According to r²SCAN, Li1 Mn1 S2 (No. 58) has a hull distance of 0.0 meV/atom, an E_coh per atom of 3.84 eV atom⁻¹ and a density ρ of 3.22 g/cm^3.
According to LDA, Ag1 Cl6 K1 Sn1 (No. 149) has a volume per atom of 27 Å³ per atom.
According to HSE06 + spin-orbit coupling, the junction between GaN and In₀.₃₁₂₅Al₀.₃₇₅Ga₀.₃₁₂₅N grown on GaN(0001) has a theoretical band gap Eg of GaN of 3.223 eV and a theoretical band gap Eg of In₀.₃₁₂₅Al₀.₃₇₅Ga₀.₃₁₂₅N of 2.672 eV.
At the r²SCAN level, Ni2AlSi (P63/mmc) shows a Ni 3d partial density of states at the Fermi level per eV per Ni atom of 0.26, an Al 3p partial density of states at the Fermi level per eV per Al atom of 0.14 and a Si 3p partial density of states at the Fermi level per eV per Si atom of 0.23.